| Formula | Symmetry | Case | Functional | Remark | Result | experiment |
|---|---|---|---|---|---|---|
| SnPb4Se5 | R-3m | +2.4% uniaxial strain along [1-100] | r²SCAN | - | energy relative to the unstrained cell 3.023 meV/atom; uniaxial stress, positive in tension 1.430 GPa | - |
| KPdAsS4 | I4/mcm | - | r2SCAN+rVV10 shifted to the HSE06 gap | - | calculated onset above band gap 0.65 eV; onset of direct absorption at 10 per μm 3.42 eV; direct absorption at 589 nm 0.00 per μm; efficiency of an ideal solar cell 0.5 μm thick by direct absorption 2.8 % | - |
| orthorhombic BeFH | I2_12_12_1 | -3% equibiaxial strain in (100) | HSE06+BSE | - | binding energy of the lowest direct exciton 1.681 eV; energy of the lowest bright exciton 6.471 eV; refractive index at 589 nm with excitons 1.580 | - |
| ZnS (001) with a WGe2 overlayer | - | - | r²SCAN | - | interface energy 1.69 J/m² | - |
| Pm-3m YAg(110) on P-3m1 HfS2(0001) | - | - | r2SCAN+rVV10 | - | shortest distance across 2.63 Å; interface dipole -1.80 eV | - |
| α-Al2O3 | - | La dopant on an Al site adjacent to a Zr dopant on an Al site (La(Al)–Zr(Al)) | HSE | - | transition level above valence band (0/-1) 7.00 eV; transition level below conduction band (0/-1) 1.10 eV | - |
| tetragonal NiO6Ta2 | P4_2/mnm | C dopant on a Ni site (C(Ni)), 1-in-4 replacement | r2SCAN+rVV10 | - | net spin moment of the cell 6 μB; largest spin moment on one atom 1.704 μB | - |
| monoclinic Ba2Br2O2Zn | C2/m | - | r²SCAN | - | lowest optical phonon at the zone centre (negative if imaginary) 59.92 cm⁻¹; mean electronic relative permittivity 3.519; long-wavelength refractive index (mean over directions) 1.876 | - |
| (10-10)-oriented TaSi2 contact on (001)-oriented silicon, with arsenic substituted for silicon at the interface | - | 0.56×10¹⁴ atoms/cm² | r²SCAN | the contact is strongly strained; the reference site may not be converged; an idealized interface; this method failed its lab check | segregation energy (from the interior of Si) -0.71 eV; segregation energy (from the interior of TaSi2) -0.98 eV | - |
| Zn2SeS | P3m1 | - | r²SCAN | - | band edge's slope at 300 K (conduction edge at a fixed lattice) -0.23 meV/K; band edge's zero point shift (conduction edge at a fixed lattice) -38 meV; band edge's shift at 300 K (conduction edge at a fixed lattice) -88 meV | - |
| monoclinic O5Ta2 | C2/m | - | r²SCAN | - | cohesive energy with spin-orbit coupling 7.25 eV/atom | O5Ta2 (phase not stated): cohesive energy 7.16 eV per atom (atomization enthalpy at 298 K, from measured heats, thermochemical cycle) |
| hexagonal F3Ga2O9P3 | P6_3/m | for T = 300 K | r²SCAN | - | cubic forces at classical thermal displacements percent of harmonic 13 | - |
| NaLi2CeCl6 | R3 | - | r2SCAN+U | - | energy above hull 40 meV/atom; density 2.71 g/cm³ | - |
| tetragonal Al2MnPd | P4/mmm | - | BEEF-vdW | - | magnetic moment 0.51 μB per atom | - |
| monoclinic Ta3Te4 | C2/m | - | r²SCAN | - | mean Bader basin volume (Ta) 16.7 Å³; mean Bader basin volume (Te) 29.7 Å³ | - |
| tetragonal AgB2Ir2 | I4/mmm | - | r²SCAN | - | mean Bader basin volume (Ir) 17.0 Å³; mean Bader basin volume (Ag) 15.8 Å³; mean Bader basin volume (B) 5.3 Å³ | - |
| Pnma Ni2Si(101) on I4/mcm W2B(101) | - | - | r2SCAN+rVV10 | - | work of separation 4.98 J/m²; shortest distance across 2.06 Å; contact potential 0.56 eV | - |
| AlTiTaO6 | P42nm | - | r²SCAN | - | cohesive energy with spin-orbit coupling 6.87 eV/atom | - |
| orthorhombic BaClO3V | Pnma | - | r²SCAN | - | nearest neighbours (V–O) 1.61 Å; nearest neighbours (Ba–O) 2.86 Å; nearest neighbours (Ba–Cl) 3.08 Å | - |
| orthorhombic NdO5Ru2 | Cmcm | - | r²SCAN | 4f moments left out; the magnetic order is undecided | largest atomic moment 0.88 μB; magnetisation 0.36 T; size of the spin polarisation at Fermi level 100 %; lead of parallel spins over the best other order 0.0 meV per magnetic atom | - |
| monoclinic CrNaSe4Sn | Pm | - | r2SCAN+rVV10 | - | energy above hull 8 meV/atom; cohesive energy 3.55 eV/atom; density 4.85 g/cm³; formation energy with spin-orbit coupling -0.815 eV/atom | - |
| monoclinic AgCuSSeSr2Te4Y2 | Cm | SL with (m, n) = (2, 2) | GGA-PBEsol | - | hole mass (harmonic mean over directions) 0.295 m_e | - |
| hexagonal Ga4MgYb | P-6m2 | p-type transport | r2SCAN+SOC | The undoped crystal's own electrons and holes change the coefficient by 10 μV/K or more up to 10²¹ per cm³ at 300 K, up to 10²¹ at 600 K and up to 10²¹ at 900 K, and the second set's often at heavier doping and lower temperature too. Those values, of which some even have their sign reversed, hang on the overlap, and on giving electrons and holes the same relaxation time. r2SCAN can close a real gap. HSE06 gives these bands no gap | Seebeck coefficient at 900 K (doping 1e+18 per cm³) -64 μV/K; Seebeck coefficient at 900 K (doping 1e+19 per cm³) -64 μV/K; Seebeck coefficient at 900 K (doping 1e+20 per cm³) -64 μV/K; Seebeck coefficient at 900 K (doping 1e+21 per cm³) -69 μV/K | - |
| tetragonal CrFePt14 | P4/mmm | - | r²SCAN | - | mean Bader charge (Cr) 1.21 e; mean Bader charge (Fe) 1.06 e; mean Bader charge (Pt) -0.16 e | - |